PET-MAD-S 1.6 (machine-learned potential) predicts that PdBaP$_{2}$ [Cmcm] has a cell volume of 342.0 Å³ and a number of formula units Z of 4.

r2SCAN gives InPtGe [R$\bar{3}$m] a cell volume V (hexagonal axes) of 358.7 Å³ and a number of formula units Z of 6.

GFN1-xTB (tight binding) gives B$_{4}$PAs$_{2}$Sb [R3m] a cell volume (hexagonal axes) of 326.9 Å³ and a number of atoms in the cell of 24.

HSEsol predicts that NbTaO$_{4}$ [C2/m] has a cell volume V of 316.8 Å³ and a number of formula units Z of 4.

PBE gives SnZrGe$_{3}$SiN$_{8}$ [Pm] a unit cell volume of 192.7 Å³ and a number of formula units Z of 1.

PBEsol predicts that calcium chromite (CaCr$_{2}$O$_{4}$) [Imma] has a volume of the unit cell of 303.6 Å³ and a number of formula units Z of 4.

rev-vdW-DF2 gives Ga$_{2}$SbBr [P$\bar{6}$m2] (remark: doubtful) a unit cell volume (Z = 2) of 240.0 Å³.

MACE-MPA-0 (machine-learned potential) gives Sn$_{2}$La$_{4}$O [I4/mmm] a volume of the conventional unit cell (Z = 2) of 416.1 Å³ and a volume per atom of 29.72 Å³.

HSE06 predicts that HfGeO4 [I41/a] has a unit cell volume (24 atoms) of 247.4 Å³.

MACE-MPA-0 (machine-learned potential) predicts that SnSiGeC [Pmm2] has a conventional cell volume (Z = 1) of 72.53 Å³.

PBEsol gives cesium tin fluoride (CsSnF$_{3}$) [Pm$\bar{3}$m] a unit-cell volume (Z = 1) of 104.9 Å³.

r2SCAN gives AlCr$_{5}$Ta$_{6}$ [Immm] a unit cell volume of 359.3 Å³ and a number of atoms in the cell of 24.

PBEsol predicts that lead scandium niobate (Pb$_{2}$ScNbO$_{6}$) [Amm2] has a cell volume of 274.1 Å³ and a number of formula units Z of 2.

SCAN gives magnesium bromide (MgBr$_{2}$) [P$\bar{3}$m1] a volume of the unit cell (Z = 1) of 82.11 Å³ and a volume per atom of 27.37 Å³.

MACE-MPA-0 (machine-learned potential) predicts that CrW$_{2}$ZrC$_{4}$ [R3m] has a unit-cell volume (hexagonal axes, Z = 3) of 250.0 Å³.

PBEsol gives Cr$_{2}$Nb$_{2}$V$_{3}$ [C2/m] a conventional cell volume of 192.1 Å³ and a number of atoms in the cell of 14.

r2SCAN+rVV10 gives SnGaZnSb$_{3}$ [C222$_{1}$] a volume of the conventional unit cell of 724.1 Å³ and a number of atoms in the cell of 24.

SevenNet-l3i5+D3(BJ) (machine-learned potential) gives MgZn5STe5 [Pm] a conventional cell volume of 328.7 Å³ and a number of atoms in the cell of 12.

r2SCAN gives Ni$_{2}$LiGe$_{2}$ [P$\bar{3}$m1] a cell volume V of 66.25 Å³ and a number of atoms in the cell of 5.

r2SCAN predicts that Au$_{3}$BaGe [P4/nmm] has a unit-cell volume of 235.0 Å³ and a number of atoms in the cell of 10.

MS2 gives CrNaSi$_{2}$O$_{6}$ [C2/c] a unit cell volume (Z = 4) of 419.6 Å³.

PBEsol predicts that Pd$_{8}$SbTe$_{2}$ [C2/m] has a unit cell volume (22 atoms) of 365.5 Å³.

r2SCAN+D3(BJ)-ATM predicts that YLaO$_{2}$BrI [Imm2] has a cell volume (24 atoms) of 561.6 Å³.

RPBE gives copper indium telluride (CuInTe$_{2}$) [I$\bar{4}$2d] a cell volume of 535.7 Å³ and a number of atoms in the cell of 16.

PBEsol gives AgAu$_{5}$Sc$_{6}$ [Cmmm] a cell volume (24 atoms) of 455.6 Å³ and a volume per atom of 18.98 Å³.

HSE06 gives Tl$_{2}$PdF$_{6}$ [P$\bar{3}$m1] a unit cell volume (Z = 1) of 155.7 Å³.

MACE-MPA-0 (machine-learned potential) predicts that SrCuInSe3 [P21/m] has a cell volume (12 atoms) of 302.3 Å³.

r2SCAN predicts that Hf4InAlN2 [Amm2] has a cell volume V of 257.4 Å³ and a number of formula units Z of 2.

r2SCAN gives lanthanum iodide (LaI$_{3}$) [P$\bar{6}$] a cell volume V of 1016 Å³, a number of atoms in the cell of 20 and a volume per atom of 50.81 Å³.

LDA predicts that WNbCN [Pmn2$_{1}$] has a unit-cell volume of 82.63 Å³ and a number of formula units Z of 2.

LDA predicts that MoW2 [I4/mmm] has a volume of the conventional unit cell (Z = 2) of 91.39 Å³.

HSE06 predicts that orthorhombic chromium vanadate has a unit cell volume (Z = 4) of 276.2 Å³.